Computed values

Ti2V5Al intermetallic [P4/mmm] / r2SCAN / total magnetic moment per formula unit: 0.00 μB